Calculated properties

r2SCAN meta-GGA run on YAgAuIn (F-43m) finished: calculated energy band gap = 0.00 eV
PBE0 run on beta-Ga₂O₃ (C2/m, no. 12), C(O)–Zr(Ga) center finished: complex binding energy ((C(O)–Zr(Ga))⁺¹ formed from C(O)⁰ + Zr(Ga)⁺¹, positive = bound) = -0.44 eV, complex binding energy ((C(O)–Zr(Ga))⁻¹ formed from C(O)⁻² + Zr(Ga)⁺¹, positive = bound) = 0.71 eV
r2SCAN shifted to the HSE06 gap run on trigonal NaLiPbF₆ (P3̄1c, no. 163) finished: optical absorption edge at 1 μm⁻¹ (direct transitions only) = 5.64 eV, calculated E_onset − E_g = 0.04 eV, optical absorption edge at 10 μm⁻¹ (direct transitions only) = 6.06 eV, linear absorption coefficient (direct transitions, 589 nm) = 0.00 per μm, ideal PCE at 0.5 μm absorber thickness (direct transitions only) = 0.0 %
r2SCAN+rVV10 run on triclinic SrMo₂O₅(SeO₃)₂ (P1̄, no. 2) finished: average on-site force constant of Sr = 109 N/m, average on-site force constant of Mo = 778 N/m, average on-site force constant of Se = 538 N/m, average on-site force constant of O = 257 N/m
r2SCAN+U and HSE06 run on CaFeSn(PO4)3 (R3c) finished: C11 = 218 GPa, C12 = 99.2 GPa, C13 = 92.8 GPa, C33 = 197 GPa, C44 = 58.5 GPa, C14 = -2.7 GPa
r2SCAN meta-GGA run on hexagonal Ti₄SiC₂Sb (P6̄m2, no. 187) finished: average net Bader charge per Ti atom = 1.52 e, average net Bader charge per Si atom = -1.09 e, average net Bader charge per C atom = -2.05 e, average net Bader charge per Sb atom = -0.90 e
r2SCAN+rVV10 shifted to the HSE06 gap run on orthorhombic SrTb₂Se₄ (Pnma, no. 62) finished: index of refraction along a at a wavelength of 589 nm = 2.66, refractive index n along [010] at λ = 589 nm = 2.74, refractive index at 589 nm for light polarized along c = 2.73
r2SCAN+rVV10 with HSE06 band edges run on monoclinic Bi₂WO₄(TeO₃)₂ (C2/c, no. 15), point defect Hᵢ, optimal growth conditions for forming the defect (remark: further charges may be stable) finished: defect formation energy ΔH_D,q (q = +1, E_F = E_V) = -1.50 eV, defect formation energy ΔH_D,q (q = -1, E_F = E_V) = 4.77 eV
DFT-LDA run on Ba2Nb2O7 (C2/m) (remark: without LO-TO splitting) finished: highest optical phonon frequency at Γ = 898 1/cm
r2SCAN meta-GGA run on tetragonal La₅Cu₄Zn (P4/mmm, no. 123) finished: DOS at E_F = 0.81 per eV per atom
r2SCAN+rVV10 run on monoclinic C₁₆H₈F₆ (C2/c, no. 15) finished: electron DOS effective mass = 3.1 m_0, effective DOS N_c (T = 300 K) = 1.4e+20 cm⁻³, energy separation to the next conduction band = 0.06 eV, effective hole mass = 14 m_0, m_dh* = 11 m_0, effective density of states for holes at room temperature = 8.6e+20 cm⁻³
r2SCAN+SOC run on GaAlP2 (I-42d), electrons finished: Seebeck coefficient at room temperature and a carrier concentration of 1e+18 cm⁻³ = -498 μV/K, Seebeck coefficient at room temperature and a carrier concentration of 1e+19 cm⁻³ = -302 μV/K, Seebeck coefficient at room temperature and a carrier concentration of 1e+20 cm⁻³ = -126 μV/K, Seebeck coefficient at room temperature and a carrier concentration of 1e+21 cm⁻³ = -37 μV/K
r2SCAN meta-GGA run on monoclinic La₄Mg₃Ni₂ (P2/m, no. 10) finished: ρλ product along the least favorable axis = 23.8 ×10⁻¹⁶ Ω m²
r2SCAN+rVV10 run on triclinic C₁₅H₁₈N₂O₃ (P1̄, no. 2) finished: energy above the convex hull = 232 meV atom⁻¹, E_coh = 4.78 eV per atom, mass density = 1.44 g/cc
r2SCAN+rVV10 run on P4₂/mnm V₈N(110)/I4/m Ti₅Te₄(110) interface finished: ideal work of separation (W_sep) = 2.14 J/m^2, closest atomic contact across the interface = 2.56 angstrom, contact potential = 0.01 eV
r2SCAN meta-GGA run on trigonal NpRh₃Zn₂ (P3̄m1, no. 164) finished: CIELAB lightness = 79, a* value = -1, CIELAB b* (+ yellow, − blue) = 2, CIE 1976 a,b chroma = 3
r2SCAN+rVV10 run on AgTaBr6 (C2/m) finished: energy above the convex hull = 45 meV atom⁻¹, E_coh = 3.40 eV per atom, mass density = 5.41 g/cc, DFT+SOC formation energy = -0.848 eV per atom
r2SCAN+D3(BJ) run on orthorhombic Rb₂CdO₂ (Ibam, no. 72) finished: cell volume per atom = 20.9 Å3/atom
r2SCAN with HSE06 band edges run on La2W2O9 (P-1), interstitial La finished: number of unpaired electrons (q = +3) = 0.00, number of unpaired electrons (q = +2) = 1, number of unpaired electrons (q = +1) = 0.00, number of unpaired electrons (q = 0) = 1
r2SCAN+D3(BJ) run on 1T-SnS₂ finished: electron band mass = 0.43 m_0
r2SCAN meta-GGA run on tetragonal Ni₆Zn₂CN (P4/mmm, no. 123) finished: average net Bader charge per Ni atom = 0.27 e, average net Bader charge per Zn atom = 0.32 e, average net Bader charge per C atom = -1.03 e, average net Bader charge per N atom = -1.25 e
HSE06+BSE run on KZrF5 (Immm), -1.5% biaxial strain in the (001) plane, other dimensions held finished: binding energy of the lowest zero-momentum exciton = 3.572 eV, optical gap (lowest bright exciton) = 6.844 eV, RI at 589 nm (incl. excitons) = 1.455
r2SCAN meta-GGA run on monoclinic BaSc₄Si₅O₁₇ (P2₁/m, no. 11) finished: O 2p orbital occupancy per atom = 5.1, normalized first moment of the occupied O 2p projected density of states about the VBM = -2.35 eV
r2SCAN meta-GGA run on tetragonal Ca₂NiPd₃Sn₄ (P4̄m2, no. 115) finished: cell volume per atom = 21.8 Å3/atom
r2SCAN+U run on triclinic MoP₄O₁₂ (P1̄, no. 2) finished: energy above the convex hull = 17 meV atom⁻¹, mass density = 3.10 g/cc; vs experiment: MoP4O12 (phase not stated): density = 3.28 g/cm³ (powder, 273 K)
r2SCAN meta-GGA run on orthorhombic LiSi₂N₃ (Cmc2₁, no. 36), temp. 300 K finished: lattice thermal conductivity κ_L of an individual 100 nm crystallite along the a axis = 23 W/mK, κ_L ∥ b (within one 100 nm grain) = 28 W/mK, κ_L ∥ c (within one 100 nm grain) = 30 W/mK
r2SCAN meta-GGA run on orthorhombic YCmS₃ (Cmcm, no. 63) finished: formation energy from the elements = -2.33 eV per atom
r2SCAN with HSE06 band edges run on monoclinic Li₃BN₂, point defect Hᵢ, optimal growth conditions for forming the defect finished: defect formation energy with E_F halfway between the VBM and CBM = 1.65 eV
r2SCAN meta-GGA run on trigonal ZrCo₈Zn₃ (P3m1, no. 156) finished: unscreened plasma frequency = 3.80 eV, r.m.s. Fermi speed = 2.92 ×10⁵ m/s, ρ_0 × λ = 12.1 ×10⁻¹⁶ Ω m², ω_p,min = 3.78 eV, largest principal value of ω_p = 3.86 eV, ρλ product along the best axis = 11.3 ×10⁻¹⁶ Ω m²
HSE06 hybrid DFT run on tetragonal ZnIn₂GeN₄ (I4̄2m, no. 121) finished: HSE06 minimum same-k energy spacing from the lowest conduction band to the next near the conduction band minimum (up to 5 eV) = 2.84 eV
r2SCAN meta-GGA run on trigonal TiW₂ (P3̄m1, no. 164) finished: Ti 3d orbital occupancy per atom = 2.9, occupied Ti 3d band center relative to the Fermi level = -1.70 eV, W 5d orbital occupancy per atom = 5.0, occupied W 5d band center relative to the Fermi level = -2.38 eV
r2SCAN meta-GGA run on monoclinic Mg₂CdO₃ (Cc, no. 9) finished: average Mg vibrational frequency ω_av = 355 1/cm, average Cd vibrational frequency ω_av = 125 1/cm, average O vibrational frequency ω_av = 433 1/cm